DFT results

With PET-OMat-S (machine-learned potential), we obtain for TiNb2Mo3 (space group P4/mmm, tetragonal) a cell volume V (6 atoms) of 99.47 Å³ and a volume per atom of 16.58 Å³.

With DFT-r2SCAN, we obtain for Sr2ZrTiO6 (space group C2/m, monoclinic) a unit cell volume of 258.2 Å³ and a number of atoms in the cell of 20.

With r2SCANh, we obtain for Rb2CoPdF6 (space group Fm-3m, cubic) a cell volume of 592.4 Å³, a number of atoms in the cell of 40 and a volume per atom of 14.81 Å³.

Calculations on Ag2CuIn4 (space group C2/m, monoclinic) with DFT-r2SCAN yield a volume of the conventional unit cell (14 atoms) of 296.3 Å³.